According to DFT (r2SCAN), orthorhombic HfTa2Sb (space group Cmcm) has an energy above hull (E_hull) of 0.0 meV per atom, a cohesive energy of 6.53 eV per atom, a Fermi-level density of states of 0.47 per eV per atom, a bare Sommerfeld coefficient of 4.44 mJ/(mol K²), a mass density of 13.82 g/cm^3 and a ΔHf (incl. SOC) of -0.329 eV per atom.
At the DFT (r2SCAN) level, monoclinic RbSbO2 (space group C2/c) shows a phonon entropy Sph(50 K) of 21.2 J/(mol K), a phonon entropy Sph(100 K) of 50.0 J/(mol K), a phonon entropy Sph(200 K) of 93.6 J/(mol K), a phonon entropy Sph(298 K) of 125.6 J/(mol K), a phonon entropy Sph(600 K) of 188.8 J/(mol K) and a phonon entropy Sph(1000 K) of 238.4 J/(mol K).
According to PBEsol+DMFT, a (100) slab of monoclinic CoTi2S4 (space group C2/m) (slab thickness = 5.5 Å) has a γ of 47.761 mJ/(mol K²).
At the DFT (r2SCAN) level, rhombohedral Ni3Ge2S2 (space group R-3m) shows an energy above hull (E_hull) of 141 meV per atom, a cohesive energy of 4.20 eV per atom, a Fermi-level density of states of 0.59 per eV per atom, a bare Sommerfeld coefficient of 9.73 mJ/(mol K²) and a mass density of 6.30 g/cm^3.
At the r2SCAN+U level, rhombohedral Eu3MnO6 (space group R-3) shows an energy above hull (E_hull) of 57 meV per atom, a Fermi-level density of states of 0.83 per eV per atom, a bare Sommerfeld coefficient of 19.4 mJ/(mol K²) and a mass density of 7.10 g/cm^3.
According to DFT (r2SCAN), cubic Sc7Sb (space group Fm-3m) has an energy above hull (E_hull) of 126 meV per atom, a cohesive energy of 4.05 eV per atom, a Fermi-level density of states of 0.97 per eV per atom, a bare Sommerfeld coefficient of 18.32 mJ/(mol K²), a mass density of 3.78 g/cm^3 and a ΔHf (incl. SOC) of -0.210 eV per atom.
At the PET-OMat, harmonic, on a structure that the potential relaxed and DFT didn't level, orthorhombic BiCo2GaO5 (space group Pca2_1) shows an upper-to-lower edge frequency ratio of the lowest phonon band gap (machine-learning potential, 1 if no gap) of 1.01, a MLIP zero-point energy E_ZPE of 55.5 meV per atom and a harmonic lattice entropy at 298 K from ML force field phonons of 217.8 J/(mol K).
At the DFT (r2SCAN) level, tetragonal LaNiPtGa2 (space group P4/nmm) shows an energy above hull (E_hull) of 8 meV per atom, a cohesive energy of 4.83 eV per atom, a Fermi-level density of states of 0.59 per eV per atom, a bare Sommerfeld coefficient of 6.90 mJ/(mol K²), a mass density of 9.54 g/cm^3 and a ΔHf (incl. SOC) of -0.836 eV per atom.